DFT results

compound, space group, theory, mean Bader effective charge Q_B of Mn [e], mean Bader effective charge Q_B of Fe [e]
MnFe4, I4/m, DFT (r2SCAN), 0.29, -0.07